Computed values

Q: What does r2SCAN+rVV10 give for NaTl4Br5 (space group Immm)?
A: The field gradient Vzz (Na) is 0.63 ×10²¹ V/m², the field gradient's asymmetry (Na) is 0.54, the quadrupole coupling size (Na) is 1.58 MHz and the highest NQR line (Na) is 0.828 MHz.

Q: What does r2SCAN meta-GGA give for tetragonal Y2Ni2Sb (space group P4/mbm)?
A: The field gradient Vzz (Sb) is -18.0 ×10²¹ V/m², the field gradient's asymmetry (Sb) is 0.00, the quadrupole coupling size (Sb) is 236 MHz and the highest NQR line (Sb) is 70.9 MHz.